Computed values

compound  symmetry  method  bulk modulus [GPa]
Co3O3(PO4)  R3m  r2SCAN+U  159